DFT results

Task: estimate the DFT-r2SCAN result for ZrPt2Zn2 (space group P21/m, No. 11).
Answer: mean Zr Bader volume 12.4 Å3, mean Pt Bader volume 20.8 Å3 and mean Zn Bader volume 12.6 Å3